Calculated properties

r2SCAN gives Sr2TaNbO6 (Fm-3m, #225) an imaginary dielectric function ε2 (interband only) at 3 eV of 0.45 and an imaginary dielectric function ε2 (interband only) at 5 eV of 0.78. r2SCAN predicts that Ba2Ga5Sn3 (P-4m2, #115) has an imaginary dielectric function ε2 (interband only) at 3 eV of 16 and an imaginary dielectric function ε2 (interband only) at 5 eV of 5.6. r2SCAN gives CdSnGeAsP (P1, #1) an imaginary dielectric function ε2 (interband only) at 3 eV of 18 and an imaginary dielectric function ε2 (interband only) at 5 eV of 11. r2SCAN predicts that CaAg2In2 (C2/m) has an imaginary dielectric function ε2 (interband only) at 0.5 eV of 39, an imaginary dielectric function ε2 (interband only) at 0.75 eV of 36, an imaginary dielectric function ε2 (interband only) at 1 eV of 27, an imaginary dielectric function ε2 (interband only) at 1.25 eV of 24, an imaginary dielectric function ε2 (interband only) at 1.5 eV of 18 and an imaginary dielectric function ε2 (interband only) at 2 eV of 17. r2SCAN predicts that Sr2PtGa3 (P63/mmc) has an imaginary dielectric function ε2 (interband only) at 0.5 eV of 64, an imaginary dielectric function ε2 (interband only) at 0.75 eV of 34, an imaginary dielectric function ε2 (interband only) at 1 eV of 30, an imaginary dielectric function ε2 (interband only) at 1.25 eV of 26, an imaginary dielectric function ε2 (interband only) at 1.5 eV of 25 and an imaginary dielectric function ε2 (interband only) at 2 eV of 16. r2SCAN predicts that Fe3Ni2 (Immm, #71) has an imaginary dielectric function ε2 (interband only) at 0.5 eV of 44, an imaginary dielectric function ε2 (interband only) at 0.75 eV of 32, an imaginary dielectric function ε2 (interband only) at 1 eV of 23, an imaginary dielectric function ε2 (interband only) at 1.25 eV of 20, an imaginary dielectric function ε2 (interband only) at 1.5 eV of 22 and an imaginary dielectric function ε2 (interband only) at 2 eV of 21. r2SCAN gives CaCoZn2Ga (P4/mmm, #123) an imaginary dielectric function ε2 (interband only) at 3 eV of 18 and an imaginary dielectric function ε2 (interband only) at 5 eV of 6.6. r2SCAN predicts that EuZn2Si2 (I4/mmm, #139) has an imaginary dielectric function ε2 (interband only) at 3 eV of 21 and an imaginary dielectric function ε2 (interband only) at 5 eV of 8.1. r²SCAN+rVV10 predicts that Ni3PdSe8 (C2/m, #12) has an imaginary dielectric function ε2 (interband only) at 3 eV of 9.1 and an imaginary dielectric function ε2 (interband only) at 5 eV of 3.9. r2SCAN predicts that Ba2InGa3Sn4 (P-4m2, #115) has an imaginary dielectric function ε2 (interband only) at 3 eV of 17 and an imaginary dielectric function ε2 (interband only) at 5 eV of 4.9. r2SCAN gives CuPtSe4 (P2/m) an imaginary dielectric function ε2 (interband only) at 0.5 eV of 37, an imaginary dielectric function ε2 (interband only) at 0.75 eV of 12, an imaginary dielectric function ε2 (interband only) at 1 eV of 18, an imaginary dielectric function ε2 (interband only) at 1.25 eV of 21, an imaginary dielectric function ε2 (interband only) at 1.5 eV of 19 and an imaginary dielectric function ε2 (interband only) at 2 eV of 17.